r2SCAN gives tetragonal CuCa2GaSe4 (copper calcium gallium selenide) (space group I-42m) a cell volume V (Z = 2) of 449.9 Å³.